First-principles data

Hf₂₉MnN₄₀ (C2/m) by r²SCAN → conventional cell volume (140 atoms) 1820 Å³
NbVB (I4/mmm) by PET-OMat-S (machine-learned potential) → unit cell volume (12 atoms) 146.3 Å³
Li4RhH4 (I4/m) by PBEsol (remark: doubtful) → cell volume 159.3 Å³, number of formula units Z 2
BiMgKCl₆ (P312) by PBEsol → conventional cell volume (9 atoms) 269.6 Å³, volume per atom 29.95 Å³